In2 Lu6 Ni1 (Immm, No. 71) by DFT (r2SCAN) => volume of the unit cell 914.4 Å³, number of formula units Z 4